r²SCAN+rVV10 gives orthorhombic C2H12F6N2Si (bis(methylammonium) hexafluorosilicate) (Pnnm) a mean electron effective mass of 1.10 m_e.

r2SCAN gives rhombohedral lanthanum gold sulfide (LaAuS2) (R-3m) a mean electron effective mass of 0.78 m_e.